Simulation summary

| Crystal | Symmetry | Theory | Inverse range of the screening [Å⁻¹] |
|---|---|---|---|
| theta-Al2O3 | - | a fit to the RPA's screening (on r2SCAN's bands) | 1.47 |
| orthorhombic LaGaO3 | #62 | a fit to the RPA's screening (on r2SCAN's bands) | 1.48 |